{"compound": "BaZnPF", "space_group": "P4/nmm", "method": "an independent-particle absorption spectrum (r²SCAN+rVV10, shifted to HSE06's gap)", "photovoltaic efficiency limit for an absorber thickness of 30 nm [%]": 1.11, "calculated absorption onset offset E_onset − Eg [eV]": 1.41, "refractive-index anisotropy at 589 nm": 0.366, "real refractive index (589 nm)": 2.80}